First-principles data

Formula; Space group; Method; Calculated E_g^dir [eV]; Volumetric mass density [g/cm³]; Energy relative to competing phases [meV/atom]; experiment
RbClO4; I41/amd; hybrid DFT (HSE06); 7.58; 2.98; 69; RbClO4 (orthorhombic, Pnma): density = 3.014 g/cm³ (single crystal)